Simulation summary

| compound | space group | theory | screened Coulomb repulsion μ |
|---|---|---|---|
| CNZr2 | R-3m | a calculation of the electrons' pair interaction (RPA screening on LDA's bands) | 0.17 |